DFT results

With DFT (r2SCAN), we obtain for LaVGe [P4/nmm] a d ln M/d ln V of 1.62 and an incompressibility K of 56.6 GPa.
Calculations on alpha-BiB₃O₆ [C2] with r²SCAN+D3 yield an orientation-averaged shear modulus G of 35.8 GPa, an E (polycrystalline average) of 88.2 GPa, a Poisson coefficient ν in the isotropic approximation of 0.230, a c11 of 237 GPa, a c12 of 67.7 GPa and a c13 of 71.1 GPa.
With DFT (r2SCAN), we obtain for a ZnTaO₃(102) slab [P1̄] (outermost layer O, subsurface O and Zn) a mean tensile surface stress (τ_11 + τ_22)/2 of 2.3 N/m.
Calculations on C13H12Cl3N3Zn [P-1] with r²SCAN + SOC yield an electronic band gap at the r2SCAN+SOC level of 1.91 eV.
With r²SCAN+U, we obtain for Ba4CoTi2O10 [Cmce] a CBM effective mass of 22.00 m_0.
Calculations on HoPO4 [I41/amd] with MS2 yield a cell parameter a of 6.853 Å and a cell parameter along the c axis of 5.970 Å. Measurements on it find a = 6.891, c = 6.031 Å (zircon).
Calculations on Pd₄PtZn₅ [P4/mmm] with DFT (r2SCAN) yield a V/N of 14.0 Å³/atom.
With DFT (r2SCAN), we obtain for V₂Ga₃Al₄ [C2/m] a V–Ga nearest-neighbor distance of 2.61 Å, a d_NN(Ga–Ga) of 2.62 Å and a d_NN(Al–Al) of 2.64 Å.